Calculated properties

Crystal, Symmetry, Theory, Largest lasting moment of a d shell in the paramagnet [μB], Largest instantaneous moment of a d shell [μB]
intermetallic Fe3Zn, R-3m, PBEsol+DMFT, 1.898, 2.381